DFT results

* Y-Sc-Fe compound YScFe4 [F-43m, No. 216]: DFT (r2SCAN) heat of formation -0.04 eV/atom
* C12H16BrNO3 [P-1, No. 2]: r2SCAN+rVV10 effective mass of electrons at an angle of 3° to the crystallographic b axis 2.4 m0, me* (23° from [1−11]) 14 m0, me* (16° from [10−1]) 24 m0
* Zn2MoO7Se [P21, No. 4]: DFT (r2SCAN) heat of formation -1.62 eV/atom
* Cu-Ag-Al compound Cu4AgAl5 [P4/mmm, No. 123], ε_[110] = +2.4%, uniaxial: PBEsol+D3(BJ) calculated VBM–CBM gap 0.00 eV
* cubic MgCu2(111) deposited on orthorhombic TiGe2(001): r2SCAN+rVV10 work of separation 3.31 J/m2, shortest nearest-neighbor distance across the interface 2.41 Å, contact potential 0.588 eV
* LiNaH4O2BrI [Pm, No. 6], at 4 gigapascals: DFT (r2SCAN) calculated VBM–CBM gap 4.76 eV
* a-Sc2O3, Sn_Sc center: hybrid DFT (HSE06) (remark: this method missed its lab check; a learned potential made the glass) standard deviation over sites of the vertical charge transition level above the VBM, charge 0 to +1 0.19 eV, standard deviation over sites of the vertical charge transition level above the VBM, charge 0 to -1 0.16 eV, standard deviation over sites of the vertical charge transition level above the VBM, charge -1 to 0 0.31 eV
* MgSi23 (magnesium silicide) [Pm-3n, No. 223]: DFT (r2SCAN) (remark: without LO-TO splitting) maximum zone-center phonon frequency (no LO-TO splitting) 480 1/cm
* Sr2GeO4 [Pna21, No. 33], La_Sr center, lattice site 4a (0.13 0.73 0.77), growth environment most favourable for its incorporation: r2SCAN with HSE06 band edges midgap formation energy -0.65 eV
* BiInS2 (bismuth indium sulfide) [P21/m, No. 11]: r2SCAN+rVV10 mean net atomic charge of Bi from Bader analysis 0.51 e, mean net atomic charge of In from Bader analysis 1.43 e, mean net atomic charge of S from Bader analysis -0.97 e
* RuAl(110) on a BaO-terminated BaZrO3(001) substrate: r2SCAN+rVV10 interfacial distance 2.51 Å
* cubic MgAu(110) deposited on cubic Cs(110): r2SCAN+rVV10 work of separation 0.737 J/m2, shortest nearest-neighbor distance across the interface 3.41 Å, contact potential 2.05 eV
* fluorite-type In2Au: PET-OMAD-S (machine-learned potential) lowest Γ-point phonon frequency excluding acoustic modes (imaginary reported as negative) 115.2 1/cm
* Au-Ni-In compound Au3Ni4In2 [C2/m, No. 12], biaxial ε∥ = +1%, (001) plane: DFT (r2SCAN) near-Fermi-level density of states (DOS, window half-width ≈ 0.2 eV) 0.539 states/eV per atom, strain energy Es 2.142 meV per atom, average of the two in-plane principal stresses (tension taken as positive) 2.212 GPa
* chalcopyrite InAgSe2, V_Ag migration, ion charge: 1, path: the easiest: HSE06 on a learned potential's paths activation barrier for hopping 0.60 eV
* LaPd2GeSb [P4/nmm]: hybrid DFT (HSE06) calculated Eg (with SOC) 0.00 eV